Calculated properties

rVV10 gives C8H8BrNSe2 [P21] a unit cell volume of 506.3 Å³ and a number of formula units Z of 2.